DFT results

## 2H-Se2W, complex of a tungsten vacancy and a rhenium-for-tungsten substitution (V_W–Re_W)
HSE06 results
remark: another spin is within 0.1 eV
defect magnetic moment μ in the q = 0 state: 1 μ_B
defect magnetic moment μ in the q = -1 state: 2 μ_B

## SrLa2Zn3 intermetallic [P4/mmm]
r2SCAN results
wavelength at the reflectance minimum: 620 nm
reflectance R(λ_dip): 59 %

## lanthanum cerium iron germanide (LaCe2Fe3Ge9) [Fmm2], (001) biaxial strain, ε∥ = +1.5%, ε⊥ = 0
PET-OMat-S (machine-learned potential) results
strain energy Es: 5.694 meV per atom
mean in-plane stress σ∥ (positive = tensile): 3.150 GPa

## Zr2Ir3Ga2 intermetallic [R-3m]
r2SCAN results
softest optical mode frequency at q = 0 (negative if unstable): 60.82 cm^-1

## francium silver zirconium selenide (Fr2Ag2ZrSe4) [C222]
r²SCAN+rVV10 results
formation energy per atom: -1.1 eV atom⁻¹

## BaLaAgTe2Se [Cmcm], electrons
HSE06 + spin-orbit coupling results
Seebeck coefficient at 900 K and a carrier concentration of 1e+18 cm⁻³: -566 μV K⁻¹
Seebeck coefficient at 900 K and a carrier concentration of 1e+19 cm⁻³: -369 μV K⁻¹
Seebeck coefficient at 900 K and a carrier concentration of 1e+20 cm⁻³: -184 μV K⁻¹
Seebeck coefficient at 900 K and a carrier concentration of 1e+21 cm⁻³: -60 μV K⁻¹

## potassium lithium iridium oxide (KLi6IrO6) [R-3m]
r2SCAN results
band gap pressure coefficient: -7.3 meV/GPa
theoretical dE_g/d ln V: 0.73 eV
theoretical rate of change of the minimum vertical gap with the natural logarithm of volume: 0.73 eV
volume dependence of the magnetic moment, ∂ln m/∂ln V: 0.08
K: 101 GPa

## ZrTa2Nb3 intermetallic [P4/mmm]
SevenNet-0 (machine-learned potential) results
remark: without LO-TO splitting
highest phonon wavenumber at q = 0 (without LO–TO splitting): 145 cm^-1

## Nd2Ag2InSn intermetallic [P3m1], (0001) face
r²SCAN+rVV10 results
specific surface energy: 1.3 J/m^2

## AlB2P2Sb [P3m1]
HSE06 results
cell volume per atom: 17 A^3/atom

## lanthanum gold silicide (LaAu5Si2) [Immm]
r2SCAN results
lanthanum electric field gradient (Vzz): 4.80 ×10²¹ V/m²
asymmetry parameter η of the La EFG tensor: 0.88
magnitude of CQ(La): 23.9 MHz
highest pure quadrupole resonance frequency of lanthanum: 4.70 MHz
silicon electric field gradient (Vzz): 2.60 ×10²¹ V/m²
asymmetry parameter η of the Si EFG tensor: 0.66

## ruthenium gallium boride (Ru2GaB2) [I4/mmm]
r2SCAN results
B0: 255 GPa